Simulation summary

- tetragonal Nb3Se2 [#139], 2D sheet, 1-layer slab: rVV10 calculated band-gap energy 0.00 eV
- O1-NiO2 [#164], uniaxially strained by -1.6% along [1-100]: r2SCAN+rVV10 elastic strain energy 2.857 meV atom⁻¹, σ_uniaxial (tensile > 0) -5.712 GPa
- trigonal KYTh2O6 [#164]: r2SCAN net magnetization 0.00 Bohr magnetons per atom
- monoclinic Ga2SnBi [#11]: r2SCAN+rVV10 N(E_F) 0.43 per eV per atom
- tetragonal TiNbAu4 [#123]: r2SCAN avg. Bader charge (Ti) 1.43 e, avg. Bader charge (Nb) 1.17 e, avg. Bader charge (Au) -0.65 e
- monoclinic C12H11ClFeO [#4]: r2SCAN+rVV10 shifted to the HSE06 gap photon energy at which the direct absorption coefficient reaches 1 μm⁻¹ 4.00 eV, calculated absorption threshold measured from the band-gap energy 0.08 eV, photon energy at which the direct absorption coefficient reaches 10 μm⁻¹ 4.15 eV, absorption coefficient at 589 nm from direct transitions 0.00 per μm, photovoltaic efficiency limit of a 0.5 μm film from direct optical transitions 0.0 %
- rhombohedral Y2Al2C3 [#166], start: HSE06: G0W0 from HSE06 smallest direct quasiparticle gap from G0W0 on top of HSE06 0.66 eV, minimum direct gap minus fundamental gap (G0W0 on HSE06) 0.30 eV
- CsRbPbSe2 [C2/m]: r2SCAN+rVV10 Pb 6p PDOS per atom integrated over occupied states 2.0, Se 4p PDOS per atom integrated over occupied states 4.9, centroid of the occupied Se 4p PDOS (E_VBM = 0) -1.19 eV
- monoclinic C2H8I2N4S2 [#15]: r2SCAN+rVV10 shifted to the HSE06 gap long-wavelength limit of the optical refractive index n_∞ 2.05, optical permittivity ε_opt 4.20, real part of the complex refractive index at 589 nm 2.17, Δn (long-wavelength limit) 0.521, optical anisotropy Δn (589 nm) 0.648, Abbe number (ν_d) 11
- monoclinic Cd2ZnAsI3 [#6]: strained cells' stresses (r2SCAN+rVV10) longitudinal (P-wave) modulus fed into AMSET 32 GPa
- ilmenite-type ZnSnO3 [R-3], Sn vacancy, in the growth that favours it most: r2SCAN with HSE06 band edges (remark: further charges may be stable) formation energy with the Fermi level at midgap 6.17 eV
- bismuthinite (Bi2S3), vanadium incorporated on the Bi sublattice, 4c site (0.01, 0.25, 0.17): r2SCAN+rVV10 with HSE06 band edges 0–0 transition energy for hole capture starting from charge state 0 1.01 eV, reorganisation energy λ for hole capture by a centre of charge 0 0.58 eV, mean energy of the phonons coupled to hole capture by a centre of charge 0 16 meV, S (Huang–Rhys, lower bound) for h⁺ capture at q = 0 36.5, ΔE_b (classical, nonradiative hole capture, q = 0) 0.08 eV, free-to-bound emission peak (radiative hole capture, initial q = 0) 0.43 eV
- interface of InAs1−xPx (x = 0.3125) with HgxZn1−xTe (x = 0.25) on a (110) GaSb substrate: HSE06 + SOC valence band lineup (first layer measured from the second layer) -0.194 eV, calculated band gap of the first layer 0.421 eV, calculated band gap of the second layer 1.288 eV
- monoclinic ZnB2O4 [#15]: r2SCAN energy above the convex hull 62 meV atom⁻¹, cohesive energy 5.89 eV per atom, density 4.47 g/cm3 [expt.: ZnB2O4 (phase not stated): density 4.2 g/cm³ (single crystal)]
- (001)-oriented orthorhombic MoFe2B4 surface [#71], 12.5 Å thick film: PET-OMat-S (machine-learned potential) surface energy 2.39 J m-2
- In2SbTe [P4/mmm], on the lattice of Sc2SbTe: r2SCAN near-Fermi-level density of states (DOS, window half-width ≈ 0.2 eV) 0.247 states/eV per atom, Fermi-surface average of v_F 12.15 10⁵ m/s
- Li2ZnSn [Fm-3m]: r2SCAN + SOC (remark: The undoped crystal's own electrons and holes change the coefficient by 10 μV/K or more up to 10²¹ per cm³ at 300 K, up to 10²¹ at 600 K and up to 10²¹ at 900 K, and the second set's often at heavier doping and lower temperature too. Those values hang on the overlap, and on giving electrons and holes the same relaxation time. r2SCAN can close a real gap. HSE06 gives these bands no gap) undoped thermopower S at room temperature with relaxation time inversely proportional to the DOS -2 μV K⁻¹, undoped thermopower S at 600 K with relaxation time inversely proportional to the DOS 1 μV K⁻¹, undoped thermopower S at 900 K with relaxation time inversely proportional to the DOS 4 μV K⁻¹
- tetragonal Pt12In3Sb [#123]: HSE06 calculated band-gap energy 0.00 eV
- tetragonal GaCrTeO6 [#102], temperature: 600 K: r2SCAN+U median free path of the heat carriers 38 nm, median heat-carrier speed 4.2 km s⁻¹, median lifetime of heat-carrying phonons 7.8 ps
- monoclinic LaMg11Al [#12]: r2SCAN N(E_F) 0.37 per eV per atom
- triclinic Li7Al [#2]: LDA volume 17.2 Å^3/atom
- monoclinic Ba2Pd2Ga3 [#12]: r2SCAN B_0 59 GPa
- (100)-oriented monoclinic K2Co(CO3)2·4H2O surface [#14], H-terminated, with O beneath, from the bulk band edges: r2SCAN+U+rVV10 surface ionization energy 5.27 eV
- monoclinic CuBeGaSe3 [#8]: r2SCAN EFG tensor eigenvalue V_zz for Cu 2.24 ×10²¹ V/m², η of the EFG at Cu 0.09, magnitude of e²qQ/h at the Cu site 11.9 MHz, highest NQR transition frequency for Cu 5.96 MHz, EFG tensor eigenvalue V_zz for Be -0.136 ×10²¹ V/m², η of the EFG at Be 0.96